DFT results

DFT (r2SCAN) predicts that Ag2AlBS4 in P2221 has a formation energy of -0.60 eV/atom. r2SCAN+rVV10 gives SrPdBi in Pnma a formation energy of -0.83 eV/atom. rSCAN predicts that B2TaNbO8 in Pmma ((2+2) SL) (remark: doubtful: it includes the strain energy of another functional's geometry) has a formation energy of -2.87 eV/atom. Experimentally, KNH2 (P21/m) has a formation enthalpy of -28.25 kcal/mol (298 K). optB86b-vdW predicts that potassium amide (KNH2) in P21/m has a formation energy of -0.41 eV/atom. In experiments on CdS (P63mc), the formation enthalpy is -162 kJ/mol, or -0.84 eV/atom (α (hexagonal), 298 K). revPBE+D3(BJ) predicts that hexagonal cadmium sulfide has a formation energy of -0.72 eV/atom. PW91 gives RuCuTi2 in P4/mmm a formation energy of -0.39 eV/atom. r2SCAN+rVV10 gives CsPaO3 in C2/m a formation energy of -3.27 eV/atom. DFT-PBEsol gives ZnCSe3 in R-3c a formation energy of 0.27 eV/atom. DFT (r2SCAN) gives Na4BiH in Cmc21 a formation energy of -0.41 eV/atom. revPBE predicts that SrLaGe4 in P6/mmm (remark: doubtful: it includes the strain energy of another functional's geometry) has a formation energy of -0.48 eV/atom. r2SCAN+rVV10 gives Ca2CdP2 in Cmc21 a formation energy of -1.09 eV/atom. DFT (r2SCAN) gives SrPd2Ag4 in I4/mmm a formation energy of -0.23 eV/atom. PET-OMAD-S (machine-learned potential) predicts that ZnCd3P8 in C222 has a formation energy of -0.12 eV/atom. In experiments on CuCl (cubic, F-43m), the formation enthalpy is -136 kJ/mol. B3LYP predicts that CuCl in Fm-3m has a formation energy of -0.52 eV/atom. PET-OMAD-S+D3(BJ) (machine-learned potential) gives a 2D sheet of monoclinic indium monoselenide (1 monolayer) a formation energy of -0.21 eV/atom. As measured, LiCl (Fm-3m) has a formation enthalpy of -408.6 kJ/mol (298 K). DFT (r2SCAN) predicts that lithium chloride (LiCl) in P42/mnm has a formation energy of -2.06 eV/atom. DFT-PBEsol gives ScTiMo2C4 in P-3m1 a formation energy of -0.53 eV/atom. r2SCAN+rVV10 predicts that Bi2SnTe2 in P-3m1 has a formation energy of -0.20 eV/atom. r2SCAN+rVV10 predicts that MnSb2Se4 in C2/m has a formation energy of -0.47 eV/atom. HSEsol gives Ge2SeS in Pmc21 a formation energy of -0.24 eV/atom. DFT (r2SCAN) predicts that TiGe3 in I4/mmm has a formation energy of 0.03 eV/atom. As measured, Sb2O3 (phase not stated) has a formation enthalpy of -163 kcal/mol (calorimetry). HSE06+D3 gives antimony trioxide (Sb2O3) in Cmc21 a formation energy of -1.28 eV/atom. PET-OMAD-S (machine-learned potential) predicts that KNaPdH4 in I-4m2 has a formation energy of -0.27 eV/atom. r2SCAN+rVV10 gives rubidium auride (RbAu) in Pm-3m a formation energy of -0.24 eV/atom.